Q: What does r2SCAN give for MAX-phase GaTi$_{2}$N (at 600 kelvin) (remark: metallic, and in good metals electrons carry most of the heat; by r2SCAN, their part is 33 W/(m K) at 300 K; the lattice part leaves out scattering by electrons, so may be too high)?
A: The κ$_{ph}$ ∥ a is 9.6 W/mK, the κ$_{L}$,b is 9.6 W/mK and the lattice thermal conductivity along [001] is 6.1 W/mK.

Task: estimate the GW (G0W0@r2SCAN) result for HgCd3Se4 (P-43m).
Answer: calculated smallest direct gap 1.14 eV, QP weight at the VBM 0.74, QP weight at the CBM 0.77, bandgap calculated with spin–orbit coupling (SOC) 1.03 eV and calculated direct band gap with SOC 1.03 eV